DFT results

Crystal & Symmetry & Method & Electron effective mass [electron masses] \\
\hline
tetragonal scheelite BiVO$_4$ & - & r2SCAN+SOC & 1.17 \\
Na$_2$LiSbS$_4$ & C2, monoclinic & r²SCAN & 0.76 \\